r2SCAN gives huntite-type YAl3B4O12 a vibrational entropy at 50 K of 6 J/(mol K), a vibrational entropy at 100 K of 36 J/(mol K), a vibrational entropy at 200 K of 130 J/(mol K), a vibrational entropy at 298 K of 230 J/(mol K), a vibrational entropy at 600 K of 478 J/(mol K) and a vibrational entropy at 1000 K of 704 J/(mol K).